DFT results

Task: estimate the HSE result for Ag₂TeS (C2, #5).
Answer: computed band gap 0.00 eV

Task: estimate the r²SCAN result for Mn3Ge2 (R-3m).
Answer: volume 15.1 Å³ per atom